Computed values

[r²SCAN+rVV10] hexagonal TiFeAs (No. 189): unit cell volume = 124.0 Å³, number of atoms in the cell = 9
[GGA-PBE] rhombohedral YPt₂Al (No. 166): volume of the conventional unit cell (hexagonal axes) = 653.4 Å³, number of formula units Z = 9
[r²SCAN] cubic TiSe₂ (No. 227): cell volume V = 1084 Å³, number of formula units Z = 16
[r²SCAN] HoNiAl4 (Cmcm): cell volume V = 404.4 Å³, number of atoms in the cell = 24, volume per atom = 16.85 Å³
[GGA-PBE] monoclinic Ru₅GeSi₂ (No. 10): volume of the unit cell = 214.9 Å³, number of atoms in the cell = 16, volume per atom = 13.43 Å³
[r²SCAN] monoclinic Y₅AsP₃ (No. 8): cell volume V = 455.2 Å³, number of formula units Z = 2
[GGA-PBE] Mg3S2F2 (R-3m): unit cell volume (hexagonal axes, Z = 3) = 376.1 Å³, volume per atom = 17.91 Å³
[r²SCAN] tetragonal SrIrPtSn₂ (No. 129): conventional cell volume (10 atoms) = 228.8 Å³
[r²SCAN] orthorhombic V₇Ru₅ (No. 65): conventional cell volume = 317.5 Å³, number of atoms in the cell = 24
[vdW-DF-C09] orthorhombic CdP₂ (No. 33): cell volume V (12 atoms) = 274.2 Å³
[GGA-PBEsol] monoclinic YScSi₃Ge₃ (No. 12): unit-cell volume = 581.5 Å³, number of formula units Z = 4
[r²SCAN] monoclinic SrYb₂(PO₄)₂·2H₂O (No. 12): unit-cell volume (Z = 2) = 432.4 Å³, volume per atom = 11.38 Å³
[r²SCAN] Mg2Hf2SnO8 (C2/m): unit cell volume (Z = 2) = 326.4 Å³
[HSE06+D3] trigonal Zn₂SCl₂ (No. 164): conventional cell volume = 96.88 Å³, number of formula units Z = 1, volume per atom = 19.38 Å³
[rVV10] monoclinic H₄SnN₂F₂ (No. 12): conventional cell volume = 172.4 Å³, number of atoms in the cell = 18
[GGA-PBEsol] tetragonal La₂Y₂Sc₃AlO₁₂ (No. 81): unit cell volume (Z = 1) = 240.2 Å³, volume per atom = 12.01 Å³
[r²SCAN+rVV10] trigonal RuInAs₂ (No. 164): unit-cell volume = 77.84 Å³, number of atoms in the cell = 4, volume per atom = 19.46 Å³
[GGA-PBE] cubic Cs₂AuInBr₆ (No. 225): unit-cell volume = 1395 Å³, number of atoms in the cell = 40
[HSEsol] tetragonal Ca₂MgAg₄In₃ (No. 115): unit cell volume = 232.4 Å³, number of atoms in the cell = 10
[r²SCAN] zinc-blende GeC (F-43m): unit-cell volume = 95.31 Å³, number of formula units Z = 4, volume per atom = 11.91 Å³
[MACE-MPA-0 (machine-learned potential)] orthorhombic V₅W₃ (No. 65): cell volume (Z = 2) = 232.9 Å³
[EAM (force field)] FePtPdNi (Pmmm): volume of the unit cell (Z = 1) = 51.48 Å³
[r²SCAN] hexagonal Zr₃Rh₂AuZn₃ (No. 189): unit cell volume (9 atoms) = 154.6 Å³
[AM05] monoclinic Cs₂CO₃ (No. 14): unit-cell volume = 530.6 Å³, number of atoms in the cell = 24, volume per atom = 22.11 Å³